First-principles data

| crystal | space group | case | theory | remark | result |
|---|---|---|---|---|---|
| In₂CuBa | Cmcm | - | r²SCAN | - | shear modulus 22.9 GPa; Young's modulus 58.3 GPa; Poisson ratio 0.27; density 6.56 g/cm³; hydrostatic bulk modulus 42.5 GPa; universal anisotropy index 0.51 |
| MoTi₃S₂Se₆ | Pmm2 | - | rVV10 | - | volume 21.6 Å³ per atom |
| RbGaHfSe3 | P21/m | - | r2SCAN+rVV10 shifted to the HSE06 gap | - | refractive index at long wavelengths 2.89; electronic permittivity 8.36; refractive index at 589 nm 3.91; birefringence at long wavelengths 0.663; birefringence at 589 nm 1.933; onset of direct absorption at 1 per μm 0.90 eV |
| NaNb₂O₈As | P2₁/c | - | r²SCAN | - | net magnetic moment 0.00 μB per atom |
| ScAl3C3 | P63/mmc | - | HSE12s | - | calculated band gap 0.77 eV |
| Ca₄Si₃O₁₁H₂ | Ama2 | - | r²SCAN | - | hole mass (along b) 35 m_e; hole mass (along c) 39 m_e |
| Ac₄N₂Se₂O | Cm | - | HSE06 | doubtful | hole mass (harmonic mean over directions) 0.859 m_e |
| Y2RuFe3 | P63/mmc | - | PBEsol | - | volume 15.6 Å³ per atom |
| TiMn₃Cu₂S₈ | R3̄m | - | r²SCAN | - | formation energy -0.93 eV per atom |
| InZrHfC | P3̄m1 | - | r²SCAN | - | states at the Fermi level per eV per atom of its element (Hf 5d) 0.38; states at the Fermi level per eV per atom of its element (Zr 4d) 0.39; states at the Fermi level per eV per atom of its element (In 5s) 0.030; states at the Fermi level per eV per atom of its element (In 5p) 0.11; states at the Fermi level per eV per atom of its element (C 2p) 0.029 |
| rutile VO2 | P42/mnm | at 10 GPa | LDA | - | lowest optical phonon at the zone centre (negative if imaginary) -169.1 cm⁻¹ |
| cubic CoSi₂(110)/orthorhombic Ca₃AsN(100) contact | - | - | r2SCAN+rVV10 with HSE06 band edges | this method failed a lab check: a barrier's change between two metals on one substrate | electron barrier 1.19 eV; hole barrier 0.441 eV |
| ZrW₂/CdSe(0001) interface | - | - | r2SCAN with HSE06 band edges | this method failed its lab check | electron barrier -0.58 eV; hole barrier 2.00 eV |
| Ga₅Cd₄KS₁₂ | P1 | - | r2SCAN+rVV10 | - | formation energy -0.90 eV per atom |
| AuAg₂Sr₃ | Cmmm | - | r²SCAN | - | mean Bader basin volume (Sr) 20.7 Å³; mean Bader basin volume (Ag) 36.2 Å³; mean Bader basin volume (Au) 38.4 Å³ |
| AlMgCa₂ | P4/mmm | - | r²SCAN | - | states at the Fermi level per eV per atom of its element (Ca 3d) 0.53; states at the Fermi level per eV per atom of its element (Al 3p) 0.56 |
| 2D heterostructure arsenene/Bi₂Te₂Se | - | - | r2SCAN+rVV10 with HSE06 band edges | this method failed a lab check: barrier for holes | hole barrier from the lower sheet into the upper 0.0565 eV |
| Mg2Cd3TeS4 | I-4m2 | Ag on Mg's site | r2SCAN+rVV10, against HSE06's band edges | - | defect's acceptor level, above the valence-band top 0.38 eV; defect's deepest level, from the nearer band edge 0.38 eV |
| AuSnSe2 | R-3m | - | r2SCAN+rVV10 | - | states at Fermi level with spin-orbit coupling 0.45 per eV per atom |
| NiYAs₂ | P4/nmm | - | r²SCAN | - | colour CIELAB (L*) 76; colour CIELAB (a*) 3; colour CIELAB (b*) 7; colour CIELAB (C*) 8 |
| Ba₂AsSe₃Br | Pnma | Se_Br | r2SCAN+rVV10 with HSE06 band edges | further charges may be stable | unpaired electrons (charge 0) 1; unpaired electrons (charge -1) 0.00 |
| hexagonal Cd(0001)/cubic C(111) contact | - | - | r2SCAN+rVV10 with HSE06 band edges | this method failed a lab check: a barrier's change between two metals on one substrate | electron barrier 4.03 eV; hole barrier 1.28 eV |
| Ru₃Ti₂Sb₂ | R3m | - | r²SCAN | - | volume 16.8 Å³ per atom |
| gallium monoxide | Pnnm | - | r2SCAN with independent particles and HSE06's gap, where absorption reaches 1 per μm | - | photon energy at which absorption reaches 1 per μm 3.03 eV |